With r2SCAN+D3(BJ), we obtain for rhombohedral TeSe2 [R-3m, no. 166] (under biaxial strain of +2% in the (0001) plane) an out-of-plane strain ε_⊥ for the (0001) orientation of -1.831 %.
With DFT (r2SCAN), we obtain for Mg2B25 [P-4n2] (remark: may be too low, without LO-TO splitting) an ω_max of 1123 cm^-1.
Calculations on cubic Ba2YFeO6 [Fm-3m, no. 225] (300 K) with r2SCAN+U yield a median heat-carrier MFP of 36 nm, a median velocity of the phonons responsible for heat conduction of 2.9 km/s and a median τ of heat-carrying phonons of 11 ps.
With DFT (r2SCAN), we obtain for hexagonal V4ZnC2Sb [P-6m2, no. 187] an electric field gradient V_zz at Sb of -23.9 ×10²¹ V/m², an asymmetry parameter of the electric field gradient at Sb of 0.09, a Sb NQCC (absolute value) of 314 MHz and a highest ν_NQR(Sb) of 94.1 MHz.
With r2SCAN+SOC, we obtain for cubic ZrFe4Sb [F-43m, no. 216] a Zr orbital magnetic moment (spin quantization axis along a) of -0.018 Bohr magnetons, a Fe orbital magnetic moment (spin quantization axis along a) of 0.051 Bohr magnetons and a Sb orbital magnetic moment (spin quantization axis along a) of -0.006 Bohr magnetons.
Calculations on amorphous SnO2–ZnO (61 mol% SnO2, 39 mol% ZnO) with r2SCAN+rVV10 (remark: a learned potential made the glass) yield a mass density ρ_m of 6.37 g/cm³.
With PBEsol+DMFT, we obtain for NiPt5 [P4/mmm] a largest long-lived d-shell local moment in the paramagnetic state of 0.326 Bohr magnetons, a largest instantaneous d-shell magnetic moment of 1.053 Bohr magnetons and a quasiparticle mass enhancement factor m*/m_b of 1.189.
Calculations on monoclinic Hf3Ir7Si4 [C2/m, no. 12] with DFT (r2SCAN) yield an ε_2 at 3 eV excluding the intraband (Drude) term of 17 and an ε_2 at 5 eV excluding the intraband (Drude) term of 9.9.
Calculations on LaY2Te3 [Immm] with r2SCAN+rVV10 yield an average Bader volume per La atom of 24.4 Å^3, an average Bader volume per Y atom of 17.6 Å^3 and an average Bader volume per Te atom of 41.2 Å^3.
Calculations on trigonal BaPdTeO6 [P312, no. 149] with HSE06 with spin-orbit coupling yield a theoretical E_g of 3.27 eV.
Calculations on monoclinic C12H11ClN2O8 [C2/c, no. 15] with r2SCAN+SOC yield a spin-orbit-induced spin splitting in the valence band of 0.00 meV, a VB spin-splitting coefficient α of 0.00 eV Å, a conduction-band spin splitting Δ_c of 0.00 meV and a conduction-band spin-splitting coefficient α of 0.00 eV Å.
With DFT-PBEsol, we obtain for CdHgSTe [Pmm2] (-0.8% biaxial strain in the (001) plane) a theoretical E_g of 0.00 eV.